Calculated properties

Calculations on MoSeTe (No. 187) with PBE+D3(BJ) yield a unit cell volume (Z = 2) of 130.9 Å³.
Calculations on Ca$_{2}$InPN$_{4}$ (No. 31) with HSE06 yield a conventional cell volume of 228.0 Å³, a number of formula units Z of 2 and a volume per atom of 14.25 Å³.
With PBEsol, we obtain for LiO$_{2}$ (No. 136) a volume of the unit cell (Z = 2) of 56.86 Å³ and a volume per atom of 9.477 Å³.
Calculations on Ba$_{3}$Tb$_{2}$O$_{5}$Cl$_{2}$ (No. 139) with r2SCAN yield a unit cell volume of 493.2 Å³ and a number of formula units Z of 2.
Calculations on WMoTe$_{4}$ (No. 187) with r²SCAN+rVV10 yield a unit cell volume of 154.7 Å³, a number of atoms in the cell of 6 and a volume per atom of 25.79 Å³.
With PBEsol, we obtain for HfGaAl (Pmma) a cell volume (Z = 2) of 101.9 Å³.
Calculations on chalcopyrite AgGaSe$_{2}$ (No. 122) with PBEsol yield a conventional cell volume of 391.3 Å³ and a number of atoms in the cell of 16.
With optB88-vdW, we obtain for SrAgP (No. 194) a volume of the conventional unit cell (Z = 2) of 142.2 Å³.
Calculations on LiZnInWN$_{4}$ (No. 7) with HSE06 yield a unit-cell volume (Z = 2) of 209.9 Å³.
Calculations on SbNO (No. 24) with PET-OMat-S (machine-learned potential) yield a unit cell volume of 247.0 Å³, a number of atoms in the cell of 12 and a volume per atom of 20.59 Å³.
With PBEsol, we obtain for MnFeNi$_{6}$ (No. 225) a volume of the conventional unit cell (Z = 4) of 345.0 Å³.
Calculations on Cu$_{3}$SbSe$_{4}$ (No. 121) with BLYP yield a unit cell volume (16 atoms) of 401.4 Å³.
Calculations on Sr$_{2}$TcO$_{3}$N (No. 63) with r2SCAN yield a volume of the conventional unit cell of 386.7 Å³, a number of atoms in the cell of 28 and a volume per atom of 13.81 Å³.
Calculations on GaAlBSbP$_{2}$ (No. 5) with PBEsol yield a unit cell volume (24 atoms) of 464.5 Å³.
With rigid-ion Morse (force field), we obtain for TiSi$_{2}$O$_{6}$ (No. 21) a unit-cell volume (18 atoms) of 279.3 Å³ and a volume per atom of 15.52 Å³.
With SevenNet-l3i5 (machine-learned potential), we obtain for CeAuSn (No. 186) a unit cell volume (Z = 2) of 152.6 Å³.
Calculations on CuAlOSe (R3m) with PBE+D3(BJ) yield a volume of the unit cell (hexagonal axes, Z = 3) of 177.0 Å³ and a volume per atom of 14.75 Å³.
Calculations on ScNiSi$_{2}$ (No. 63) with r2SCAN yield a conventional cell volume (Z = 4) of 235.4 Å³.
With r²SCAN+U+rVV10, we obtain for Rb$_{2}$FeCrBr$_{6}$ (No. 10) a unit cell volume of 584.6 Å³ and a number of formula units Z of 2.
Calculations on W$_{2}$MoReS$_{8}$ (No. 156) with GFN1-xTB (tight binding) (remark: doubtful: it relaxed to a cell whose proportions differ from the given one's by over 8%) yield a unit cell volume (12 atoms) of 207.3 Å³.
With rev-vdW-DF2, we obtain for HfZrSeS5 (Pm) a unit cell volume (8 atoms) of 168.8 Å³.
With r2SCAN, we obtain for Ti$_{2}$MnFe (No. 221) (remark: doubtful) a unit cell volume (Z = 4) of 209.1 Å³.
With r²SCAN+SOC, we obtain for V$_{6}$RhNi (No. 200) a cell volume V of 103.4 Å³ and a number of atoms in the cell of 8.
Calculations on ZrSi$_{2}$O$_{6}$ (No. 21) with LDA yield a unit cell volume (18 atoms) of 300.5 Å³.